Calculated properties

With r²SCAN+rVV10, we obtain for NbF₄ (space group I4/mmm) a unit-cell volume of 130.9 Å³ and a number of formula units Z of 2.